Calculations on SbAs in R-3m with r2SCAN+rVV10 yield a density of 6.25 g/cm³, an energy above competing phases of 13 meV/atom, a cohesive energy of 2.93 eV/atom and a states at Fermi level of 0.07 per eV per atom. As measured, SbAs (hexagonal, R-3m) has a density of 6 g/cm³ (298 K).